Computed values

Within DFT-HSE06, ThV2O9Se (space group No. 57) is found to have a calculated Eg^dir of 3.66 eV, a calculated band gap with SOC of 3.63 eV and a calculated minimum direct band gap with spin-orbit coupling of 3.66 eV.

Within DFT-HSE06, Hf2GaBi3 (space group P-4m2) is found to have a formation energy of -0.25 eV/atom.